| Compound | Space group | Method | Remark | Result |
|---|---|---|---|---|
| NbMoGe2 | Imm2 | r2SCAN-L | - | volume of the unit cell 137.6 Å³; number of atoms in the cell 8 |
| chalcopyrite AgGaS2 | I-42d | PET-OMAD-S (machine-learned potential) | - | volume of the unit cell 335.4 Å³; number of atoms in the cell 16 |
| zincblende AlAs | - | r²SCAN | - | volume of the unit cell (8 atoms) 182.9 Å³ |
| rocksalt SnSe | Fm-3m | WC | - | volume of the unit cell (8 atoms) 209.5 Å³ |
| CuZn2Al | Pmmn | r²SCAN | - | volume of the unit cell (8 atoms) 109.8 Å³ |
| GeSSe | Pccm | PET-MAD-S 1.6+D3(BJ) (machine-learned potential) | doubtful: it relaxed to a cell whose proportions differ from the given one's by over 8% | volume of the unit cell (Z = 4) 336.4 Å³ |
| InGaNSb | P3m1 | MACE-MPA-0 (machine-learned potential) | - | volume of the unit cell (4 atoms) 89.79 Å³ |
| InGa3B2N6 | P3m1 | optB88-vdW | - | volume of the unit cell 127.1 Å³; number of atoms in the cell 12 |
| CsKSbF6 | P3m1 | HSE06 | - | volume of the unit cell (9 atoms) 168.7 Å³; volume per atom 18.74 Å³ |
| LaWF6 | Fm-3m | r2SCAN+SOC | - | volume of the unit cell 672.9 Å³; number of atoms in the cell 32 |
| Mn6O | P-31m | WC | - | volume of the unit cell 69.25 Å³; number of atoms in the cell 7 |
| rocksalt InTe | - | PBEsol | - | volume of the unit cell (8 atoms) 233.4 Å³; volume per atom 29.18 Å³ |
| K2Pb7 | P-3m1 | PET-OMAD-S (machine-learned potential) | doubtful: it relaxed to a cell whose proportions differ from the given one's by over 8% | volume of the unit cell (9 atoms) 310.0 Å³ |
| Li2CdSiSe4 | I-42m | optB86b-vdW+U | - | volume of the unit cell (Z = 2) 383.5 Å³; volume per atom 23.97 Å³ |
| ScTlGeCl6 | P312 | r²SCAN | - | volume of the unit cell (9 atoms) 272.1 Å³; volume per atom 30.24 Å³ |
| Ba3Zn2As4 | C2/m | r2SCAN+SOC | - | volume of the unit cell 506.6 Å³; number of atoms in the cell 18; volume per atom 28.14 Å³ |